Calculations on TiP-type ZrAs (P63/mmc) with optPBE-vdW yield a cell volume of 167.0 Å³, a number of formula units Z of 4 and a volume per atom of 20.88 Å³.

With DFT (r2SCAN), we obtain for CoGe (Pnma) a cell volume of 102.6 Å³ and a number of atoms in the cell of 8.

Calculations on Ni2InPb2Bi4 (Pmn21) with DFT (r2SCAN) yield a cell volume (18 atoms) of 510.3 Å³.

With MACE-MPA-0 (machine-learned potential), we obtain for Al<sub>5</sub>Mo<sub>3</sub> (Pmmm) (remark: doubtful: it relaxed to a cell whose proportions differ from the given one's by over 8%) a cell volume of 120.7 Å³, a number of formula units Z of 1 and a volume per atom of 15.08 Å³.

Calculations on PbBiZr<sub>2</sub>La<sub>2</sub> (Imma) with DFT (r2SCAN) yield a cell volume (Z = 4) of 715.4 Å³.

With DFT (PBEsol), we obtain for KLaTi2O6 (Amm2) a cell volume (Z = 2) of 235.6 Å³.

With MS1, we obtain for copper germanide (Cu<sub>3</sub>Ge) (Pm-3m) a cell volume (4 atoms) of 48.87 Å³.

Calculations on indium monoselenide (InSe) (P4<sub>1</sub>2<sub>1</sub>2) with hybrid DFT (HSE06) yield a cell volume of 595.7 Å³ and a number of formula units Z of 8.

Calculations on NbGaS<sub>4</sub> (P2/m) with PBE+D3(BJ) yield a cell volume (Z = 1) of 116.5 Å³ and a volume per atom of 19.42 Å³.

Calculations on W<sub>2</sub>VGe<sub>3</sub>Si<sub>3</sub> (Cm) with PET-MAD-S 1.6 (machine-learned potential) yield a cell volume of 250.5 Å³, a number of formula units Z of 2 and a volume per atom of 13.91 Å³.

Calculations on BiY<sub>3</sub>S<sub>4</sub>Se<sub>2</sub> (Pm) with rVV10 yield a cell volume of 271.5 Å³ and a number of formula units Z of 1.

Calculations on In<sub>4</sub>SbBi<sub>3</sub> (P-43m) with optB88-vdW yield a cell volume of 318.9 Å³ and a number of atoms in the cell of 8.

Calculations on Nb6GaSn (Pm-3) with DFT (r2SCAN) yield a cell volume of 143.2 Å³, a number of atoms in the cell of 8 and a volume per atom of 17.90 Å³.

Calculations on NiPdRu<sub>2</sub>Si<sub>8</sub> (P2/m) with DFT (r2SCAN) yield a cell volume (Z = 1) of 175.8 Å³ and a volume per atom of 14.65 Å³.

Calculations on AlNb<sub>4</sub>C<sub>3</sub> MAX phase with vdW-DF3-opt2 yield a cell volume of 206.2 Å³ and a number of atoms in the cell of 16.

With PET-OMAD-S (machine-learned potential), we obtain for CuNb<sub>2</sub>CS<sub>2</sub> (P3m1) a cell volume of 85.96 Å³, a number of atoms in the cell of 6 and a volume per atom of 14.33 Å³.